the CaRhP(001) surface [P213] (9.2 Å thick) was studied in HSE06 (remark: doubtful: it includes the strain energy of another functional's geometry), where its E_surf equals 1.4 J/m².
La3PtO7 [Cmcm] was studied in r2SCAN, where its mean Bader effective charge Q_B of La equals 2.15 e, its mean Bader effective charge Q_B of Pt equals 1.75 e and its mean Bader effective charge Q_B of O equals -1.17 e.